At the r²SCAN level, Ba7Ge6 [Pnma, orthorhombic] shows an atomic volume of 35.2 Å³ per atom.

According to optB88-vdW, Ba4Zn3AgGe4 [I-42m, tetragonal] has an atomic volume of 26.8 Å³ per atom.

At the LDA level, Hf4RhCu [Cmmm, orthorhombic] shows an atomic volume of 17.6 Å³ per atom.

According to r2SCAN+U, PbMn3(BO3)4 [R32] has an atomic volume of 10.2 Å³ per atom.

At the r²SCAN level, TlSe-type In0.5Ga0.5Se [I4/mcm, tetragonal] shows an atomic volume of 25.8 Å³ per atom.

According to r2SCAN+rVV10, Lu2ZrS5 [C2/c, monoclinic] has an atomic volume of 23.5 Å³ per atom.

At the LDA level, W5B21 [P63/m] shows an atomic volume of 8.3 Å³ per atom.

According to r²SCAN, Li2RuCdH6 [Cm, monoclinic] has an atomic volume of 13.4 Å³ per atom.

According to r²SCAN, MnFe6Ge [P-6m2, hexagonal] has an atomic volume of 12.2 Å³ per atom.

At the PET-OMat-S (machine-learned potential) level, Hf2Zr3N4 [P-3m1, trigonal] shows an atomic volume of 13.3 Å³ per atom.

According to EAM (force field), Pt2Co3Cu3 [R-3m, rhombohedral] (2/2 SL) has an atomic volume of 11.8 Å³ per atom.

According to r²SCAN, Sc6RhZn2 [Immm, orthorhombic] has an atomic volume of 20.3 Å³ per atom.

At the GGA-PBEsol level, GaAl2N2As [P3m1, trigonal] (biaxial ε∥ = +1.5%, (10-10) plane) shows an atomic volume of 14.2 Å³ per atom.

At the SCAN level, B3N2P [I-4m2] (at 12 GPa) shows an atomic volume of 7.3 Å³ per atom.

At the r2SCAN+rVV10 level, Y4GeTe3 [Cmmm, orthorhombic] shows an atomic volume of 28.2 Å³ per atom.

According to r2SCAN+rVV10, Ni2InTe3 [P-3m1, trigonal] has an atomic volume of 22.4 Å³ per atom.